Simulation summary

At the HISS+SOC level, Rh2B in Pnnm shows a calculated band gap of 0.00 eV.

At the r2SCAN meta-GGA level, Mg2AgSn in P4/mmm shows an absorption of a small sphere in water (400 to 700 nm) of 13 μm²/μm³ and an absorption of a small sphere in water (700 to 1350 nm) of 1.4 μm²/μm³.

At the r2SCAN meta-GGA level, cubic ZnCuIrTi in #216 shows a states at the Fermi level of 0.60 per eV per atom.

At the r2SCAN meta-GGA level, MoNiIr2 in Pmmn shows a permittivity at 633 nm (ε1) of 10 and a permittivity at 633 nm (ε2) of 42.

At the optB88-vdW level, orthorhombic Ga₅N₃Se₃ in #25 (remark: doubtful: it includes the strain energy of another functional's geometry) shows an energy of formation of -0.50 eV/atom.

At the r2SCAN meta-GGA level, monoclinic TiK₂HF₇ in #11 shows a gap slope with pressure of 16.9 meV/GPa, a calculated gap slope with log volume of -0.34 eV, a calculated least direct gap slope with log volume of -0.28 eV and a hydrostatic bulk modulus of 19.8 GPa.

At the r2SCAN meta-GGA level, Pd3Au2Sn in Cmmm shows a mean Bader basin volume (Pd) of 16.0 Å³, a mean Bader basin volume (Au) of 18.3 Å³ and a mean Bader basin volume (Sn) of 15.4 Å³.

According to r2SCAN+U, monoclinic ZrFe₂F₈ in #12 has an energy of formation of -3.16 eV/atom.

According to r2SCAN meta-GGA, tetragonal Sn₂Nb₃ in #127 has a calculated band gap of 0.00 eV. Measurements on Sn2Nb3 (orthorhombic) find a band gap of 0 eV (a metal, no gap).

At the HSE06 + spin-orbit coupling level, tetragonal Al₂SiO in #122 shows a undoped conductivity over relaxation time (a, 300 K) of 11 ×10¹⁸ per Ω m s, a undoped conductivity over relaxation time (a, 600 K) of 14 ×10¹⁸ per Ω m s, a undoped conductivity over relaxation time (a, 900 K) of 19 ×10¹⁸ per Ω m s, a undoped conductivity over relaxation time (c, 300 K) of 7.9 ×10¹⁸ per Ω m s, a undoped conductivity over relaxation time (c, 600 K) of 11 ×10¹⁸ per Ω m s and a undoped conductivity over relaxation time (c, 900 K) of 14 ×10¹⁸ per Ω m s.

According to MACE-MPA-0 (machine-learned potential), triclinic RhCoLa₆C₈ in #2 has a volume of 17.4 Å³/atom.

At the r2SCAN+rVV10 with HSE06 band edges level, pyrochlore La₂Zr₂O₇(110)/cubic LuNiSb(110) shows a valence offset (film less substrate) of -4.04 eV and a conduction offset (film less substrate) of 1.16 eV.